formula & symmetry & theory & formation energy [eV per atom] \\
\hline
Cd$_2$PdNa & #225 & DFT (r2SCAN) & -0.2 \\